Calculated properties

RuPSe (P2_1/c), pressurized to 3 GPa by PBEsol -> calculated minimum direct band gap 0.928 eV
rubidium trichlorostannate (RbSnCl3) (R3c) by r2SCAN+rVV10 -> mass density 3.25 g/cc, ΔE vs. competing phases 24 meV/atom, crystal binding energy relative to isolated atoms 3.31 eV atom⁻¹